Calculated properties

| formula | space group | system | theory | result |
|---|---|---|---|---|
| BaCu2S3 | Immm | - | r2SCAN | C44 11.7 GPa; C55 14.3 GPa; C66 38.2 GPa |
| Cu3NbSeS3 | R3m | (10-11) surface, ending in half a plane of Cu over Se, from the bulk band edges | r2SCAN | surface electron affinity (EA) 3.0 eV |
| C18H10S2 | P21/c | - | r2SCAN+rVV10 | convex hull distance ΔE_hull 159 meV per atom; E_coh 5.56 eV per atom; density 1.57 g/cm^3 |
| cubic Cu3B7O13Cl | - | - | HSE06 | computed bandgap 3.5 eV |
| Bi2Sn2Te2Se3 | P-3m1 | - | HSE06+D3 | computed minimum vertical gap between the valence and conduction bands 0.15 eV; density 7.39 g/cm^3; E_compound − E_competing phases 20 meV per atom |
| Ba2CuGa4Ge3 | P-4m2 | - | r2SCAN | formation energy -0.4 eV per atom |
| CePu3P4 | Cmmm | - | r2SCAN | formation energy -1.6 eV per atom |
| AlSr2NbO6 | P4/mmm | ordered, space group P4/mmm, 33% unlike pairs | r2SCAN | computed bandgap 0.8 eV |